Calculated properties

r²SCAN shifted to the HSE06 gap gives monazite-type LaAsO4 [P21/c] a refractive index n (λ → ∞) of 1.85, an ε∞ of 3.42, an index of refraction n for 589 nm light of 1.87, a zero-frequency electronic birefringence Δn(0) of 0.046, a 589 nm birefringence of 0.048 and a Vd of 52.